Task: estimate the r²SCAN result for Sr₂O₂H₂IBr (#8).
Answer: principal component of the electric field gradient at the iodine site 3.90 ×10²¹ V/m², η of the EFG at I 0.66, I NQCC (absolute value) 64.8 MHz, max. NQR freq. (I) 18.1 MHz, principal component of the electric field gradient at the bromine site 2.06 ×10²¹ V/m² and η of the EFG at Br 0.33

Task: estimate the r²SCAN result for Ga₃Ir₄Sc (#123).
Answer: principal component of the electric field gradient at the scandium site -0.55 ×10²¹ V/m², η of the EFG at Sc 0.00, Sc NQCC (absolute value) 2.95 MHz and max. NQR freq. (Sc) 0.632 MHz

Q: What does r²SCAN give for YGa2Al (Cmcm)?
A: The principal component of the electric field gradient at the aluminum site is 1.20 ×10²¹ V/m², the η of the EFG at Al is 0.15, the Al NQCC (absolute value) is 4.24 MHz and the max. NQR freq. (Al) is 1.27 MHz.

Task: estimate the r²SCAN result for TlAlMo2O8 (P-3m1).
Answer: principal component of the electric field gradient at the molybdenum site 2.35 ×10²¹ V/m², η of the EFG at Mo 0.00, Mo NQCC (absolute value) 1.25 MHz and max. NQR freq. (Mo) 0.375 MHz

Task: estimate the r²SCAN result for SnNiNb (#194).
Answer: principal component of the electric field gradient at the niobium site -16.9 ×10²¹ V/m², η of the EFG at Nb 0.00, Nb NQCC (absolute value) 131 MHz, max. NQR freq. (Nb) 21.8 MHz, principal component of the electric field gradient at the nickel site -4.02 ×10²¹ V/m² and η of the EFG at Ni 0.00

Q: What does r2SCAN+rVV10 give for ErCo(CN)₆·4H₂O (#63)?
A: The principal component of the electric field gradient at the cobalt site is 0.33 ×10²¹ V/m², the η of the EFG at Co is 0.44, the Co NQCC (absolute value) is 3.31 MHz and the max. NQR freq. (Co) is 0.695 MHz.

Q: What does r2SCAN+rVV10 give for W2MoTe2Se4 (P3m1)?
A: The principal component of the electric field gradient at the molybdenum site is -8.12 ×10²¹ V/m², the η of the EFG at Mo is 0.00, the Mo NQCC (absolute value) is 4.32 MHz and the max. NQR freq. (Mo) is 1.30 MHz.

Task: estimate the r²SCAN result for Pt₃Mg₃Sc (#65).
Answer: principal component of the electric field gradient at the scandium site -4.46 ×10²¹ V/m², η of the EFG at Sc 0.63, Sc NQCC (absolute value) 23.7 MHz and max. NQR freq. (Sc) 4.87 MHz

Q: What does r²SCAN give for La3Mg3Ir2Au (P-62m)?
A: The principal component of the electric field gradient at the lanthanum site is -2.89 ×10²¹ V/m², the La NQCC (absolute value) is 14.4 MHz, the max. NQR freq. (La) is 3.08 MHz, the principal component of the electric field gradient at the magnesium site is 0.43 ×10²¹ V/m² and the η of the EFG at Mg is 0.95.

Q: What does r2SCAN+rVV10 give for C₁₄H₁₂N₂NiO₂ (#14)?
A: The principal component of the electric field gradient at the nitrogen site is -3.17 ×10²¹ V/m², the η of the EFG at N is 0.31, the N NQCC (absolute value) is 1.57 MHz, the max. NQR freq. (N) is 1.30 MHz, the principal component of the electric field gradient at the nickel site is -15.0 ×10²¹ V/m² and the η of the EFG at Ni is 0.70.

Task: estimate the r²SCAN result for In₂Zn₂RbF₇ (#155).
Answer: principal component of the electric field gradient at the rubidium site 1.30 ×10²¹ V/m², η of the EFG at Rb 0.00, Rb NQCC (absolute value) 4.19 MHz, max. NQR freq. (Rb) 2.09 MHz, principal component of the electric field gradient at the zinc site 3.96 ×10²¹ V/m² and η of the EFG at Zn 0.00

Task: estimate the r²SCAN result for AuSc₂YC (#123).
Answer: principal component of the electric field gradient at the yttrium site -17.8 ×10²¹ V/m², η of the EFG at Y 0.00, principal component of the electric field gradient at the scandium site -13.5 ×10²¹ V/m², η of the EFG at Sc 0.03, Sc NQCC (absolute value) 71.8 MHz and max. NQR freq. (Sc) 15.4 MHz

Task: estimate the r2SCAN+rVV10 result for Cs3Ac2PaTe6 (C2/m).
Answer: principal component of the electric field gradient at the actinium site 5.85 ×10²¹ V/m² and η of the EFG at Ac 0.14

Q: What does r2SCAN+U give for KCuH₂Se₂O₆Cl (#13)?
A: The principal component of the electric field gradient at the potassium site is -1.31 ×10²¹ V/m², the η of the EFG at K is 0.99, the K NQCC (absolute value) is 1.92 MHz, the max. NQR freq. (K) is 1.10 MHz, the principal component of the electric field gradient at the copper site is -17.8 ×10²¹ V/m² and the η of the EFG at Cu is 0.60.

Task: estimate the r²SCAN result for PtRh₂Sb (#123).
Answer: principal component of the electric field gradient at the rhodium site -7.26 ×10²¹ V/m², η of the EFG at Rh 0.05, principal component of the electric field gradient at the antimony site -6.84 ×10²¹ V/m², η of the EFG at Sb 0.00, Sb NQCC (absolute value) 89.8 MHz and max. NQR freq. (Sb) 27.0 MHz

Q: What does r²SCAN give for CuNb₅ (#65)?
A: The principal component of the electric field gradient at the copper site is -0.44 ×10²¹ V/m², the η of the EFG at Cu is 0.72, the Cu NQCC (absolute value) is 2.33 MHz and the max. NQR freq. (Cu) is 1.26 MHz.

Task: estimate the r²SCAN result for UCu₂Li₂S₄ (#12).
Answer: principal component of the electric field gradient at the lithium site 0.179 ×10²¹ V/m², η of the EFG at Li 0.15, Li NQCC (absolute value) 0.174 MHz, max. NQR freq. (Li) 0.087 MHz, principal component of the electric field gradient at the copper site 0.37 ×10²¹ V/m² and η of the EFG at Cu 0.97

Task: estimate the r²SCAN result for ZnAg₆Mg (#187).
Answer: principal component of the electric field gradient at the magnesium site -0.18 ×10²¹ V/m², η of the EFG at Mg 0.00, Mg NQCC (absolute value) 0.884 MHz, max. NQR freq. (Mg) 0.265 MHz, principal component of the electric field gradient at the zinc site -0.40 ×10²¹ V/m² and η of the EFG at Zn 0.00

Q: What does r²SCAN give for Pt₂Ni₅Co₂ (#12)?
A: The principal component of the electric field gradient at the cobalt site is -4.95 ×10²¹ V/m², the Co NQCC (absolute value) is 50.3 MHz and the max. NQR freq. (Co) is 10.6 MHz.

Task: estimate the r²SCAN result for Ni₄Y₂GeP₃ (#99).
Answer: principal component of the electric field gradient at the germanium site 9.00 ×10²¹ V/m², η of the EFG at Ge 0.00, Ge NQCC (absolute value) 42.7 MHz and max. NQR freq. (Ge) 7.11 MHz

Task: estimate the r2SCAN+rVV10 result for Au₂SbF₈ (#12).
Answer: principal component of the electric field gradient at the antimony site 24.8 ×10²¹ V/m², η of the EFG at Sb 0.08, Sb NQCC (absolute value) 326 MHz and max. NQR freq. (Sb) 97.6 MHz

Task: estimate the r²SCAN result for YPtAl3 (Pnma).
Answer: principal component of the electric field gradient at the yttrium site 4.50 ×10²¹ V/m² and η of the EFG at Y 0.56

Q: What does r²SCAN give for SnAgCu₆ (#187)?
A: The principal component of the electric field gradient at the silver site is -0.63 ×10²¹ V/m² and the η of the EFG at Ag is 0.16.

Task: estimate the r²SCAN result for Mn₃Ti₃Ge₂Si (#189).
Answer: principal component of the electric field gradient at the titanium site -1.46 ×10²¹ V/m², η of the EFG at Ti 0.43, Ti NQCC (absolute value) 8.74 MHz, max. NQR freq. (Ti) 1.84 MHz, principal component of the electric field gradient at the manganese site 1.39 ×10²¹ V/m² and η of the EFG at Mn 0.44